| Crystal | Symmetry | Theory | Remark | Result |
|---|---|---|---|---|
| IrAgCu2 | P4/mmm | GGA-PBEsol | - | conventional cell volume (4 atoms) 53.02 Å³ |
| Pb5O4S | P4/nmm | r2SCAN+rVV10 | - | unit-cell volume (20 atoms) 429.2 Å³ |
| Lu2CS | P63/mmc | LDA | - | cell volume 132.5 Å³; number of formula units Z 2 |
| GeSe | Pmmn | LDA | doubtful | conventional cell volume 87.78 Å³; number of atoms in the cell 4 |
| TiAuIn | P-62m | r²SCAN | - | volume of the unit cell 169.1 Å³; number of formula units Z 3 |
| C10H14Br2ClN | P-1 | r2SCAN+rVV10 | - | volume of the conventional unit cell (56 atoms) 589.7 Å³ |
| Na2Ag2TiS4 | C222 | HSE | - | unit cell volume (Z = 2) 442.6 Å³; volume per atom 24.59 Å³ |
| Sr4V2O4(Se2O5)(SeO3)4 | Fdd2 | BLYP | it relaxed far from the starting structure | cell volume V (264 atoms) 4467 Å³ |
| EuSn3 | P4/mmm | r²SCAN | - | volume of the conventional unit cell 106.8 Å³; number of atoms in the cell 4 |
| Li2Zn3F8 | P4332 | r²SCAN | - | volume of the unit cell 591.8 Å³; number of formula units Z 4; volume per atom 11.38 Å³ |
| EuZnW2O8 | P2/c | PBE+U | - | cell volume V (Z = 2) 341.0 Å³ |
| S2O5 | P1 | HSEsol | - | unit cell volume (7 atoms) 112.1 Å³; volume per atom 16.02 Å³ |
| CaB2O4 | I-4 | r²SCAN | - | unit-cell volume 132.0 Å³; number of atoms in the cell 14 |
| LaRhIrGe2 | P4/nmm | r²SCAN | - | volume of the unit cell 187.0 Å³; number of formula units Z 2; volume per atom 18.70 Å³ |
| SrCaNI | R3m | r²SCAN | - | cell volume V (hexagonal axes) 299.3 Å³; number of atoms in the cell 12; volume per atom 24.94 Å³ |
| LaAg2PuO2Te2 | P4mm | r²SCAN | - | unit-cell volume (8 atoms) 174.7 Å³ |
| WRu | P4/mmm | PET-OMat-S (machine-learned potential) | - | cell volume V 30.05 Å³; number of formula units Z 1; volume per atom 15.02 Å³ |
| Mg3Cd3Zn4Sn2 | I4/mmm | GGA-PBEsol | - | unit cell volume 467.3 Å³; number of atoms in the cell 24 |
| YAlO3 | R-3c | SevenNet-l3i5 (machine-learned potential) | - | unit cell volume (hexagonal axes, 30 atoms) 312.4 Å³; volume per atom 10.41 Å³ |
| WRuB4 | P-6m2 | r²SCAN | - | conventional cell volume (6 atoms) 55.14 Å³ |
| beta-SbO2 | C2/c | PBEsol+D3(BJ) | - | unit cell volume 300.3 Å³; number of atoms in the cell 24; volume per atom 12.51 Å³ |
| CsAlBiH | P3m1 | r²SCAN | - | unit cell volume 121.8 Å³; number of formula units Z 1 |
| Ni2Ga2Sn | P-3m1 | HSE | - | unit-cell volume (Z = 1) 76.05 Å³ |
| Nb4V2CN | P-3m1 | HSE | - | cell volume 114.0 Å³; number of atoms in the cell 8 |